Calculated properties

TaWMo4RhIr (space group Pmm2) by r2SCAN meta-GGA → cell volume 124.7 Å³, number of formula units Z 1
Au5Ge2As3 (space group P-1) by r²SCAN+rVV10 → unit cell volume (Z = 8) 1639 Å³, volume per atom 20.49 Å³
HfNiP (space group Pnma) by r2SCAN meta-GGA → conventional cell volume 164.0 Å³, number of formula units Z 4
AuPbAs (gold lead arsenide) (space group P3m1) by PET-OMAD-S (machine-learned potential) → unit cell volume (Z = 1) 71.71 Å³
CdAg<sub>2</sub>Zn intermetallic (space group C2/m) by DFT (PBEsol) → volume of the unit cell 133.7 Å³, number of formula units Z 2
BaScSiH (space group P-6m2) by DFT (PBE) → volume of the conventional unit cell 90.94 Å³, number of atoms in the cell 4
molybdenum dioxide (space group Pbcn) by r2SCAN meta-GGA → unit cell volume 129.4 Å³, number of atoms in the cell 12
Fe<sub>4</sub>MnPd<sub>3</sub> intermetallic (space group P4/mmm) by r2SCAN meta-GGA → unit cell volume 108.7 Å³, number of atoms in the cell 8